DFT results

CaV2O5 (P2_1/m, No. 11), Se_O (next to 3 V), 1 in every 20 substituted | HSE06 | lattice constant a: 5.165 Å | lattice constant b: 3.558 Å | lattice constant c: 11.72 Å | mean distance from the doped site to its 3 nearest neighbours: 2.442 Å | change in volume per atom: 6.575 %
BaSr2Ir (Cmcm, No. 63) | r2SCAN+rVV10 | mean Bader basin volume (Ba): 39.2 Å³ | mean Bader basin volume (Sr): 32.5 Å³ | mean Bader basin volume (Ir): 47.1 Å³
Sr3Pt2Sb3 (Cmcm) | r2SCAN+rVV10 | unscreened plasma energy of free electrons: 2.74 eV | least unscreened plasma energy over polarisations: 2.21 eV | lowest plasmon: 12.83 eV | sunlight absorbed by an opaque piece: 57 % | daylight through a 10 nm film: 36 % | width of hyperbolic range: 0.00 eV
Na5TaO5 (C2/c, No. 15) | r2SCAN shifted to the HSE06 gap | refractive index at long wavelengths: 1.68 | electronic permittivity: 2.83 | refractive index at 589 nm: 1.71 | birefringence at long wavelengths: 0.038 | birefringence at 589 nm: 0.047 | Abbe number: 33
Nb2AsP (Cm) | HSE06 | calculated band gap: 0.00 eV
Ce3Pb3Sn4 (Cmmm, No. 65) | r2SCAN | resistivity times mean free path along worst axis: 33.5 ×10⁻¹⁶ Ω m² | spin polarisation of current: 1 %
ordered Cd0.25Zn0.75Se0.25Te0.25S0.5 (Pmm2, No. 25) | LDA (remark: doubtful) | hole mass (harmonic mean over directions): 0.237 m_e
WCo5Al4 (P4/mmm) | PET-OMat-S (machine-learned potential) | volume: 11.9 Å³/atom
Rb2ThF6 (P-62m, No. 189) | r2SCAN (remark: signs depend on the cell's orientation) | piezoelectric strain coefficient (d11): 6.0 pC/N
Hf10PbSi (C2/m, No. 12), in the unit cell of Ti10PbSi | PBEsol (remark: doubtful: it relaxed to a cell whose proportions differ from the given one's by over 8%) | lowest optical phonon at the zone centre (negative if imaginary): 40.60 cm⁻¹
Zn3BeTe4 (P-43m, No. 215), electrons as charge carriers | HSE06 + SOC | Seebeck coefficient at 600 K (doping 1e+18 per cm³): -609 μV/K | Seebeck coefficient at 600 K (doping 1e+19 per cm³): -413 μV/K | Seebeck coefficient at 600 K (doping 1e+20 per cm³): -232 μV/K | Seebeck coefficient at 600 K (doping 1e+21 per cm³): -103 μV/K
YScO2S (P4mm, No. 99) | r2SCAN (remark: signs depend on the cell's orientation) | Pockels coefficient (r33): -5.33 pm/V | Pockels coefficient (r51): 4.04 pm/V | Pockels coefficient (r13): 2.70 pm/V
AgIn2PS2 (I-4m2, No. 119) | r2SCAN+rVV10 | bulk modulus: 65 GPa
Ta2NiPd6 (P4_2/mnm, No. 136) | r2SCAN | unscreened plasma energy of free electrons: 3.20 eV | least unscreened plasma energy over polarisations: 3.09 eV | lowest plasmon: 10.06 eV | sunlight absorbed by an opaque piece: 42 % | daylight through a 10 nm film: 16 % | width of hyperbolic range: 0.00 eV
GaPSeS3 (P1), at 300 K | r2SCAN | lattice thermal conductivity (a): 4.8 W/(m K) | lattice thermal conductivity (b): 5.0 W/(m K) | lattice thermal conductivity (c): 5.8 W/(m K)
Y3Zn4Al2 (C2/m) | r2SCAN | formation energy: -0.49 eV/atom